According to PBE, clinopyroxene calcium magnesium disilicate (without spin polarization) has a density of 3.15 g/cm3 and a cohesive energy of 6.04 eV per atom. In experiments on CaMgSi2O6 (diopside, C2/c), the density is 3.277 g/cm³ (298 K, X-ray diffraction).
According to r2SCAN, CoB2 [Pnma] (no spin) has a density of 5.48 g/cm3, a cohesive energy of 5.63 eV per atom and a density of states at the Fermi energy of 0.39 per eV per atom.
According to r2SCAN+U, FeCoLiO3 [C2/m, No. 12] has a density of 5.10 g/cm3.
According to r2SCAN+rVV10, KCs2BP2 [R-3m, No. 166] has a density of 3.24 g/cm3, a signed distance to the hull of all other phases (positive above) of 44 meV per atom and a cohesive energy of 3.18 eV per atom.
According to r2SCAN+D4, ordered Hg2AsBr0.5Cl0.5 [Pmma, No. 51] has a density of 7.50 g/cm3 and a signed distance to the hull of all other phases (positive above) of 16 meV per atom.
At the r2SCAN level, YCaLiF6 [P3, No. 143] shows a density of 4.05 g/cm3, a signed distance to the hull of all other phases (positive above) of 25 meV per atom and a cohesive energy of 5.55 eV per atom.
According to r2SCAN+rVV10, CsTlCd3Te4 [Ima2] has a density of 6.07 g/cm3 and a cohesive energy of 2.53 eV per atom.
According to LDA, ordered Ta0.5Nb0.5S2 [P-6m2, No. 187] has a density of 6.27 g/cm3 and a density of states at the Fermi energy of 0.82 per eV per atom.